Simulation summary

formula  space group  system  functional  magnetic moment [μB per atom]  experimental value
V3NiAl  P21/m  -  r2SCAN meta-GGA  0.00  -
carbon dioxide phase III  -  -  rev-vdW-DF2  0.00  -
monoclinic potassium hexachloromolybdate(III)  P21/c, monoclinic  -  r²SCAN+U+rVV10  0.00  -
tetragonal Sc3TaCo4  P4/mmm, tetragonal  -  r2SCAN meta-GGA  0.28  -
cubic TiMnRuSb  F-43m, cubic  -  r2SCAN meta-GGA  0.00  -
orthorhombic MnFe2  Cmcm, orthorhombic  -  r2SCAN meta-GGA  0.00  -
tetragonal potassium tetrachlorochromate(II)  P4/mmm, tetragonal  -  r²SCAN+U+rVV10  0.00  -
rhombohedral CsCrTe2  R3m, rhombohedral  pressurized to 2 GPa  DFT (PBEsol)  0.75  -
tetragonal Fe2GaO4  P41, tetragonal  -  r²SCAN+U  0.00  Fe2GaO4 (spinel, Fd-3m): saturation moment per atom 0.667 μB (slowly cooled)
hexagonal CaNi3RhC  P6/mmm, hexagonal  -  r2SCAN meta-GGA  0.00  -
orthorhombic TlTaS3  Pnma, orthorhombic  -  r2SCAN meta-GGA  0.00  -
monoclinic ThNb3O9  P21/m, monoclinic  -  r2SCAN meta-GGA  0.08  -